Within LDA, NaLiK2S2 in C2, #5 is found to have a unit cell volume of 285.9 Å³ and a number of formula units Z of 2. Within WC, CoSi in P6_3/mmc, #194 is found to have a unit cell volume of 48.35 Å³ and a number of atoms in the cell of 4. Within r²SCAN, B2O3 in P212121 is found to have a cell volume of 221.2 Å³ and a number of formula units Z of 4. Within optPBE-vdW, As3AlN4 in R3m, #160 is found to have a unit cell volume (hexagonal axes, 24 atoms) of 384.3 Å³ and a volume per atom of 16.01 Å³. Within GGA-PBE, HfZrTi6O16 in P1, #1 (remark: doubtful: the cells may differ in a second way, such as a distortion that only some of them made, so their differences needn't come from the stated change) is found to have a cell volume V (24 atoms) of 297.6 Å³ and a volume per atom of 12.40 Å³. Within r²SCAN, Fe3Rh2 in R-3m, #166 is found to have a volume of the conventional unit cell (hexagonal axes) of 196.3 Å³ and a number of atoms in the cell of 15. Within GGA-PBEsol, YPtZn in I4mm, #107 is found to have a cell volume (Z = 2) of 111.2 Å³. Within PET-OMat-S (machine-learned potential), Cu3InSnSe2 in R-3m, #166 is found to have a unit cell volume (hexagonal axes, Z = 3) of 411.9 Å³. Ru5CuSi4 in P4/mmm was studied in r²SCAN, where its cell volume (Z = 1) equals 124.4 Å³ and its volume per atom equals 12.44 Å³. MgRh2TiO6 in R3, #146 was studied in r²SCAN+U, where its unit-cell volume (hexagonal axes) equals 311.1 Å³ and its number of atoms in the cell equals 30. Within GGA-PBE, Ti5SnC6 in C2/m is found to have a unit cell volume of 257.8 Å³ and a number of formula units Z of 2. Within GGA-PBE, BaSnHf2O6 in Amm2, #38 is found to have a unit-cell volume of 293.8 Å³ and a number of atoms in the cell of 20. Within r²SCAN, Sr2YBiO6 in Pn-3, #201 is found to have a unit cell volume (40 atoms) of 600.8 Å³ and a volume per atom of 15.02 Å³. Ta2Se in P4/nmm was studied in rev-vdW-DF2, where its volume of the unit cell (6 atoms) equals 113.3 Å³. LaTiSbS6 in P2_1/m, #11 was studied in r²SCAN+rVV10, where its cell volume V equals 389.0 Å³ and its number of atoms in the cell equals 18. Within r²SCAN, In3GaPAs3 in Cm, #8 is found to have a unit cell volume of 421.9 Å³ and a number of formula units Z of 2.